DFT results

| Formula | Space group | Method | Remark | Magnetic moment [μB per formula unit] |
|---|---|---|---|---|
| WRu₅Si₄ | R-3m | r2SCAN | the magnetic order is undecided | 0.64 |
| Hf₂ZnB₂ | P-6m2 | r2SCAN | - | 0.00 |